1. Cu2ReCl6 (space group Pnn2): HSE06 hybrid DFT computed band gap 2.39 eV